With r2SCAN+rVV10, we obtain for PbSn2Cl6 (#14) a nearest neighbours (Sn–Cl) of 2.66 Å and a nearest neighbours (Pb–Cl) of 2.89 Å.
With r²SCAN, we obtain for Ca2Rh3PdSb4 (#115) a nearest neighbours (Rh–Sb) of 2.57 Å, a nearest neighbours (Pd–Sb) of 2.65 Å and a nearest neighbours (Ca–Rh) of 3.43 Å.
Calculations on Ti2GeH (#140) with r²SCAN yield a nearest neighbours (Ti–H) of 1.91 Å and a nearest neighbours (Ge–Ge) of 2.61 Å.
Calculations on Zr3FeIr2Ga2Al (#8) with r²SCAN yield a nearest neighbours (Fe–Al) of 2.48 Å, a nearest neighbours (Fe–Ga) of 2.49 Å, a nearest neighbours (Ir–Al) of 2.62 Å and a nearest neighbours (Zr–Ir) of 2.77 Å.
Calculations on Cs3AmF8 (I4/mmm) with r²SCAN yield a nearest neighbours (Am–F) of 2.19 Å and a nearest neighbours (Cs–F) of 3.00 Å.
With r²SCAN, we obtain for NbRhGa (P-6m2) a nearest neighbours (Rh–Ga) of 2.50 Å and a nearest neighbours (Nb–Nb) of 2.83 Å.
Calculations on Sr3Ni6As2P4 (#71) with r²SCAN yield a nearest neighbours (Ni–P) of 2.20 Å, a nearest neighbours (Ni–As) of 2.33 Å and a nearest neighbours (Sr–P) of 3.23 Å.
Calculations on K2HgSnSe4 (I-42m) with r2SCAN+rVV10 yield a nearest neighbours (Sn–Se) of 2.55 Å, a nearest neighbours (Hg–Se) of 2.72 Å and a nearest neighbours (K–Se) of 3.37 Å.
Calculations on Ir2Ga (#12) with r²SCAN yield a nearest neighbours (Ir–Ga) of 2.55 Å.
Calculations on LuScIn (#194) with r²SCAN yield a nearest neighbours (Sc–In) of 2.95 Å and a nearest neighbours (Lu–Lu) of 3.25 Å.
With r²SCAN, we obtain for YNiCu (#51) a nearest neighbours (Ni–Ni) of 2.31 Å, a nearest neighbours (Ni–Cu) of 2.37 Å and a nearest neighbours (Y–Ni) of 2.92 Å.
Calculations on Ba2Rh3IrO12 (#160) with r²SCAN yield a nearest neighbours (Ir–O) of 1.89 Å, a nearest neighbours (Rh–O) of 1.92 Å and a nearest neighbours (Ba–O) of 2.66 Å.
With r²SCAN, we obtain for Ba2(HF)3(AsF6)(BF4)2F (#194) a nearest neighbours (H–F) of 1.00 Å, a nearest neighbours (B–F) of 1.40 Å, a nearest neighbours (As–F) of 1.74 Å and a nearest neighbours (Ba–F) of 2.67 Å.
With r²SCAN, we obtain for Ag2SiSe3 (#14) a nearest neighbours (Si–Se) of 2.24 Å and a nearest neighbours (Ag–Se) of 2.66 Å.
With r²SCAN, we obtain for Pd6Pt2Au3 (#2) a nearest neighbours (Pd–Pt) of 2.74 Å, a nearest neighbours (Pd–Pd) of 2.76 Å and a nearest neighbours (Pd–Au) of 2.79 Å.
Calculations on Sc4Zr3TaN8 (R-3m) with r²SCAN yield a nearest neighbours (Ta–N) of 2.22 Å, a nearest neighbours (Sc–N) of 2.25 Å and a nearest neighbours (Zr–N) of 2.26 Å.
With r2SCAN+U, we obtain for Ra2CuMn(P2O7)2 (P1) a nearest neighbours (P–O) of 1.49 Å, a nearest neighbours (Cu–O) of 1.95 Å, a nearest neighbours (Mn–O) of 2.06 Å and a nearest neighbours (Ra–O) of 2.80 Å.
Calculations on LaSnSe (#129) with r2SCAN+rVV10 yield a nearest neighbours (Sn–Sn) of 2.97 Å and a nearest neighbours (La–Se) of 3.05 Å.
Calculations on Ca2GaBiSb (#59) with r2SCAN+rVV10 yield a nearest neighbours (Ga–Sb) of 2.65 Å, a nearest neighbours (Ga–Bi) of 2.77 Å and a nearest neighbours (Ca–Sb) of 3.25 Å.
With r²SCAN, we obtain for CaB12C2 (#74) a nearest neighbours (B–C) of 1.64 Å, a nearest neighbours (B–B) of 1.67 Å and a nearest neighbours (Ca–C) of 2.39 Å.
Calculations on weberite-type Sm3TaO7 (#63) with r²SCAN yield a nearest neighbours (Ta–O) of 1.98 Å and a nearest neighbours (Sm–O) of 2.26 Å.
Calculations on CsHF (#139) with r2SCAN+rVV10 yield a nearest neighbours (H–H) of 0.76 Å, a nearest neighbours (H–F) of 2.27 Å and a nearest neighbours (Cs–F) of 2.85 Å.
With r²SCAN, we obtain for Sc2TiNi4Ge4 (Immm) a nearest neighbours (Ni–Ge) of 2.36 Å, a nearest neighbours (Ti–Ge) of 2.70 Å and a nearest neighbours (Sc–Ni) of 2.79 Å.
Calculations on BaRh3P2 (#12) with r²SCAN yield a nearest neighbours (Rh–P) of 2.29 Å and a nearest neighbours (Ba–P) of 3.32 Å.